Simulation summary

Calculations on GaAs3O9 [Cc] with DFT (r2SCAN) (remark: signs depend on the cell's orientation) yield an electro-optic coefficient r23 of 1.19 pm/V, an electro-optic coefficient r42 of 1.12 pm/V, an electro-optic coefficient r11 of 0.91 pm/V, an electro-optic coefficient r33 of -0.62 pm/V, an electro-optic coefficient r13 of -0.57 pm/V and an electro-optic coefficient r51 of -0.36 pm/V.